Simulation summary

formula & space group & functional & harmonic heat capacity per volume at 298 K by PBEsol [MJ/(m³·K)] \\
\hline
Ti4CO2N & R-3m & derived from r2SCAN and from harmonic phonons (PBEsol) & 3.15 \\